First-principles data

tetragonal Zr₂SnSiTe₂ (P4̄m2, #115); r²SCAN; compression modulus: 91 GPa